[r2SCAN meta-GGA] rhombohedral KNO3 (nitrate of potash) (R3m): volume of the conventional unit cell (hexagonal axes) = 231.6 Å³, number of atoms in the cell = 15
[r2SCAN meta-GGA] tetragonal Zr3Cd4 (I4/mmm): volume of the conventional unit cell = 301.6 Å³, number of formula units Z = 2
[PET-MAD-S 1.6 (machine-learned potential)] Cd3SSe2 (P-3m1): volume of the conventional unit cell (6 atoms) = 131.9 Å³
[vdW-DF3-opt2] rhombohedral NaCdF3 (R3c): volume of the conventional unit cell (hexagonal axes, 30 atoms) = 432.8 Å³, volume per atom = 14.43 Å³
[r2SCAN+rVV10] Ti2CoNi (Amm2): volume of the conventional unit cell (Z = 4) = 209.2 Å³
[r2SCAN meta-GGA] tetragonal AgZn2AlTe4 (I-42m): volume of the conventional unit cell = 474.1 Å³, number of formula units Z = 2
[DFT (PBEsol)] hexagonal Zr6IrSb2 (P-62m): volume of the conventional unit cell = 191.0 Å³, number of atoms in the cell = 9, volume per atom = 21.22 Å³
[r2SCANh] hexagonal NaNb3O5F6 (P6_322): volume of the conventional unit cell = 456.9 Å³, number of atoms in the cell = 30
[r2SCAN meta-GGA] orthorhombic CrRh3Zn2 (Cmmm): volume of the conventional unit cell = 320.2 Å³, number of formula units Z = 4
[DFT (PBEsol)] MnFe (P-6m2): volume of the conventional unit cell (2 atoms) = 20.08 Å³
[vdW-DF-cx] NaAlAsH (P63mc): volume of the conventional unit cell = 150.3 Å³, number of formula units Z = 2
[DFT (PBEsol)] tetragonal Y2Mg11Si (P4/nmm): volume of the conventional unit cell (Z = 2) = 639.8 Å³